With rVV10, we obtain for Mn5Pt intermetallic (space group Cmmm) (remark: doubtful: it includes the strain energy of another functional's geometry) an E_f of 0.02 eV per atom. Calculations on Na3NpF7 (sodium neptunium fluoride) (space group Cm) with r2SCAN+U yield an energy above hull (E_hull) of 32 meV/atom and a ρ of 4.41 g/cc. With DFT (r2SCAN), we obtain for Sc2Zn3Al3 intermetallic (space group Pmmm) a DOS(EF) of 0.42 per eV per atom. Calculations on K3ScF6 (space group P21/c) with r2SCAN shifted to the HSE06 gap yield a lowest photon energy with direct absorption coefficient α_dir ≥ 1 μm⁻¹ of 9.23 eV, a theoretical offset of the absorption onset above the band gap of 0.23 eV, a lowest photon energy with direct absorption coefficient α_dir ≥ 10 μm⁻¹ of 9.49 eV, an α_dir(589 nm) of 0.00 per μm and a theoretical maximum power conversion efficiency of a 0.5 μm thick solar cell from direct absorption of 0.0 %. Calculations on SbNS (space group P2_1/c) with rev-vdW-DF2 yield an E_f of -0.12 eV per atom. With DFT (r2SCAN), we obtain for a neutral Y-on-Ir antisite in SrYIr4 (space group F-43m) (24-atom cell) an average DOS within approximately ±0.4 eV of the Fermi level of 0.666 states/eV per atom. Calculations on CaYCuTe2Se (space group Cmcm) with r2SCAN with spin–orbit coupling (remark: The undoped crystal's own electrons and holes change the coefficient by 10 μV/K or more up to 10¹⁹ per cm³ at 900 K, and the second set's often at heavier doping and lower temperature too. Those values hang on the gap, and on giving electrons and holes the same relaxation time. r2SCAN usually makes a gap too narrow. HSE06 gives these bands a gap of 1.01 eV) yield a S (undoped, 600 K) of -11 μV/K and a S (undoped, 900 K) of -34 μV/K. Calculations on MnFe8 intermetallic (space group R-3) with DFT (r2SCAN) yield a volume per atom of 12.1 A^3/atom.